Calculated properties

At the r²SCAN level, the (11-23) LaIr3Si7 surface (R-3c) (terminated by Si over La) shows a work function of 3.5 eV.
At the r2SCAN + SOC level, AuSiAs (C2) shows a valence spin splitting of 37 meV and a conduction spin splitting of 45 meV.
At the r²SCAN level, Nb5Au2 (I4/mmm) shows a plasma frequency of 4.99 eV, a rms Fermi velocity of 4.35 ×10⁵ m/s, a resistivity times mean free path of 9.23 ×10⁻¹⁶ Ω m², a lowest plasma frequency of 3.39 eV, a highest plasma frequency of 5.62 eV and a resistivity times mean free path along best axis of 7.31 ×10⁻¹⁶ Ω m².
At the LDA level, Y4S5 (I4/m) shows a shear modulus of 51 GPa and a Young's modulus of 126 GPa.
At the r2SCAN+rVV10 level, BaCa3Pd (I4mm) shows a colour CIELAB (L*) of 82, a colour CIELAB (a*) of -5, a colour CIELAB (b*) of 12 and a colour CIELAB (C*) of 13.
At the HSE06 level, C10H12MnN2O6 (C2/c) shows a computed least direct gap of 5.00 eV.
At the r2SCAN+rVV10 level, a CaSnF6(01-12)/CoCr2O4(111) stack shows a work of separation of 0.744 J/m², a shortest distance across of 2.09 Å and an interface dipole of -1.74 eV.
At the r²SCAN level, Mg2Cu3Zn (R-3m) shows a states at the Fermi level of 0.36 per eV per atom.
According to r2SCAN with HSE06 band edges, a native P interstitial (P_i) in MgGeP2 (I-42d) (in the growth that favours it most) has a formation energy with Fermi level at valence band top (charge +3) of 1.59 eV, a formation energy with Fermi level at valence band top (charge +2) of 1.97 eV, a formation energy with Fermi level at valence band top (charge +1) of 1.71 eV, a formation energy with Fermi level at valence band top (charge 0) of 2.51 eV, a formation energy with Fermi level at valence band top (charge -1) of 3.64 eV and a formation energy with Fermi level at valence band top (charge -2) of 6.21 eV.
According to r2SCAN+rVV10, Y5SbTe4 (I4/mmm) has a field gradient Vzz (Sb) of -3.72 ×10²¹ V/m², a field gradient's asymmetry (Sb) of 0.00, a quadrupole coupling size (Sb) of 48.8 MHz and a highest NQR line (Sb) of 14.6 MHz.
According to r2SCAN+rVV10, TlOsOBr4 (C2/m) has an exfoliation energy of 19.4 meV/Å², an exfoliation energy of 78 meV/atom, a layer states at Fermi level of 0.36 per eV per atom, a layer work function of 6.16 eV and a layer thickness between outermost nuclei of 3.51 Å.
At the PET-OMat-S (machine-learned potential) level, Sc2Co2Zn (Immm) (remark: without LO-TO splitting) shows a top optical phonon of 267 cm-1.